## ReO3-type ScF₃, interstitial F (Fᵢ)
r2SCAN with HSE06 band edges results
(1+/0) defect level above the top of the valence band: 1.09 eV
(1+/0) defect level below the bottom of the conduction band: 7.71 eV
(0/1-) defect level above the top of the valence band: 2.44 eV
(0/1-) defect level below the bottom of the conduction band: 6.36 eV

## La₂SbS₅(101) slab (space group Pbam)
r2SCAN meta-GGA results
specific surface energy: 0.57 J m-2